Simulation summary

- BaH<sub>2</sub>SiP<sub>4</sub>O<sub>14</sub> [No. 2]: r2SCAN Fröhlich α (electrons) 3.14, polaronic binding energy of a conduction electron 195 meV, polaron-renormalized electron effective mass 1.1 m_0, mean energy of the longitudinal polar phonons 59 meV
- Cs<sub>3</sub>Tl<sub>3</sub>VBr<sub>8</sub> [No. 166]: r2SCAN+U+rVV10 ab-plane hole mass 15 m_0